Computed values

1. CaFe3Tc4O12 (Im-3): DFT-r2SCAN density 6.04 g/cm³, energy above competing phases 111 meV/atom, cohesive energy 5.46 eV/atom
2. tetragonal O2 Te1 (P-42_1m, no. 113): r2SCAN+rVV10 static dielectric constant 15.6; vs measured: O2 Te1 (P41212): static permittivity = 23.4 (single crystal, 298 K)
3. CsAu (Pm-3m), -1% biaxial strain in the (001) plane: DFT-PBEsol longitudinal speed of sound in a polycrystal 1.885 km/s, transverse speed of sound in a polycrystal 1.045 km/s, elastic Debye temperature 105.6 K; vs measured: unstrained CsAu (CsCl type, Pm-3m): Debye temperature = 72 K (4.2 K, from recoil-free fraction relative to metallic Au, at 1 bar, 197Au Mössbauer spectroscopy)
4. hexagonal potassium silver sulfide (KAgS) (P6_3/mmc, no. 194), compare: structure: LDA against the same structure energy in LDA above the lower structure in its try's report -24 meV per atom
5. cubic Gd4AuBi3 intermetallic (Pm-3m, no. 221): DFT-r2SCAN formation energy -0.92 eV per atom
6. rhombohedral As2 S3 (R3c, no. 161): DFT-HSE06 computed band gap 1.83 eV; vs measured: As2 S3 (phase not stated): band gap = 2.5 eV (single crystal, indirect, optical absorption)
7. rhombohedral barium bismuth nitride (Ba3BiN) (R3m, no. 160): DFT-r2SCAN electronic permittivity by r2SCAN 9.98
8. theta-Al2O3: the RPA on formation and cohesion (on PBEsol's orbitals) formation energy by the RPA -3.31 eV per atom, cohesive energy by the RPA 6.03 eV per atom; vs measured: Al2O3 (corundum, R-3c): cohesive energy = 731 kcal/mol; Al2O3 (phase not stated): formation enthalpy = -1676 kJ/mol (298.15 K)